Simulation summary

We ran r²SCAN on Sc2Fe3Al [P63/mmc] and found that its rigidity modulus is 67 GPa and its Young modulus is 166 GPa. When Ba3(AsO4)2 [R-3m] is calculated with r²SCAN, the rigidity modulus is 36 GPa and the Young modulus is 94 GPa. We ran r²SCAN on tetragonal Os4TaHf5 [P4/mmm, No. 123] and found that its rigidity modulus is 113 GPa and its Young modulus is 288 GPa. When hexagonal Sn2Pd3Sr [P6/mmm, No. 191] is calculated with r²SCAN, the rigidity modulus is 38.5 GPa, the Young modulus is 102 GPa, the Poisson ratio (ν) is 0.32, the theoretical density is 8.27 g/cc, the bulk modulus under hydrostatic loading is 89.7 GPa and the universal anisotropy index A^U is 0.30. We ran r²SCAN on tetragonal Cu3Sr2O4Br2 [I4/mmm, No. 139] and found that its rigidity modulus is 30.4 GPa, its Young modulus is 78.5 GPa, its Poisson ratio (ν) is 0.29, its theoretical density is 4.86 g/cc, its bulk modulus under hydrostatic loading is 44.8 GPa and its universal anisotropy index A^U is 3.1. We ran r²SCAN on tetragonal SnAu2BaSi [P4/nmm, No. 129] and found that its rigidity modulus is 31.0 GPa, its Young modulus is 81.8 GPa, its Poisson ratio (ν) is 0.32, its theoretical density is 9.54 g/cc, its bulk modulus under hydrostatic loading is 75.4 GPa and its universal anisotropy index A^U is 0.26. When La2CuAg3 [Pmm2] is calculated with r²SCAN, the rigidity modulus is 15.3 GPa, the Young modulus is 42.5 GPa, the Poisson ratio (ν) is 0.39, the theoretical density is 7.71 g/cc, the bulk modulus under hydrostatic loading is 57.4 GPa and the universal anisotropy index A^U is 0.69. When rhombohedral Cr5Sr5O14 [R-3m, No. 166] is calculated with r²SCAN+U, the rigidity modulus is 68 GPa. When tetragonal ThBa2S6 [P42/nmc, No. 137] is calculated with r²SCAN+rVV10, the rigidity modulus is 12.1 GPa, the Young modulus is 33.8 GPa, the Poisson ratio (ν) is 0.39, the theoretical density is 4.80 g/cc, the bulk modulus under hydrostatic loading is 51.6 GPa and the universal anisotropy index A^U is 24. When NaCuO [I4/mmm] is calculated with r²SCAN+U, the rigidity modulus is 24 GPa and the Young modulus is 62 GPa. When Mg3H4O [R-3m] is calculated with r²SCAN+rVV10, the rigidity modulus is 31 GPa and the Young modulus is 73 GPa. We ran r²SCAN+rVV10 on Ba2TeSe [P4/mmm] and found that its rigidity modulus is 20.8 GPa, its Young modulus is 52.2 GPa, its Poisson ratio (ν) is 0.26, its theoretical density is 5.02 g/cc, its bulk modulus under hydrostatic loading is 35.8 GPa and its universal anisotropy index A^U is 1.3.